Simulation summary

RbLaS2 [R-3m] by r2SCAN+rVV10 => cell volume (hexagonal axes) 364.3 Å³, number of atoms in the cell 12, volume per atom 30.36 Å³